Calculations on Tl2FeCl4 [P2_1] with r²SCAN+U+rVV10 yield a magnetic moment per atom of 0.00 μB/atom. Calculations on Rb6K6WO6 [R-3] with r2SCAN yield a magnetic moment per atom of 0.00 μB/atom. With r²SCAN+rVV10, we obtain for Hg2SnSe2 [R-3m] a magnetic moment per atom of 0.00 μB/atom. Calculations on Na3Ca2PuO6 [C2/m] with r2SCAN yield a magnetic moment per atom of 0.00 μB/atom. With r2SCAN, we obtain for CaTaN2 [R-3m] a magnetic moment per atom of 0.00 μB/atom. Calculations on Li5TaO5 [C2/m] with r²SCAN+rVV10 yield a magnetic moment per atom of 0.00 μB/atom. Calculations on EuSb2O4I [P4/mmm] with PBEsol+U+SOC yield a magnetic moment per atom of 0.74 μB/atom. With r2SCAN, we obtain for La3Fe [Pnma] a magnetic moment per atom of 0.00 μB/atom. With PBEsol+U, we obtain for Dy2VAsO8 [I-4m2] (SL with (m, n) = (1, 1)) a magnetic moment per atom of 0.83 μB/atom. Calculations on LaBS3 [Pna2_1] with r2SCAN yield a magnetic moment per atom of 0.00 μB/atom. With r²SCAN+rVV10, we obtain for RbLuFeS3 [P2_1/m] a magnetic moment per atom of 0.00 μB/atom. Calculations on LiAgIn2S4 [I-4] with r²SCAN+rVV10 yield a magnetic moment per atom of 0.00 μB/atom. With r2SCAN, we obtain for LaCuGa [P63/mmc] a magnetic moment per atom of 0.21 μB/atom. With PBEsol, we obtain for Sc4O5 [I4/m] a magnetic moment per atom of 0.00 μB/atom. Calculations on ZrMn6Ge6 [P6/mmm] with r2SCAN yield a magnetic moment per atom of 0.00 μB/atom. With r2SCAN, we obtain for AgPdNpO6 [C2/c] a magnetic moment per atom of 0.21 μB/atom. Calculations on La5PdSn2 [Pbam] with r2SCAN yield a magnetic moment per atom of 0.00 μB/atom. Calculations on TlGdS2 [R-3m] with r²SCAN+rVV10 yield a magnetic moment per atom of 0.00 μB/atom. With r2SCAN, we obtain for CrP4 [Cc] a magnetic moment per atom of 0.00 μB/atom. Calculations on Mn2HgGa [P4/mmm] with PBEsol yield a magnetic moment per atom of 1.39 μB/atom. Calculations on FeAlGe2 [R-3m] with r2SCAN (remark: the magnetic order is undecided) yield a magnetic moment per atom of 0.59 μB/atom. With r2SCAN, we obtain for AgTi4(PO4)6 [P-1] a magnetic moment per atom of 0.03 μB/atom. Calculations on Ba4In2Am2O11 [Amm2] with r2SCAN yield a magnetic moment per atom of 0.00 μB/atom. With r2SCAN, we obtain for CuNbO3Cl [P-1] a magnetic moment per atom of 0.00 μB/atom.